Simulation summary

At the PBEsol level, tetragonal Ba2CaGaO in P4/mmm, #123 (remark: doubtful: the cell and its end members may not have kept one structure) shows an enthalpy of mixing ΔH_mix from the Pm-3m end members Ca3GaO and Ba3GaO of 12.84 meV/atom.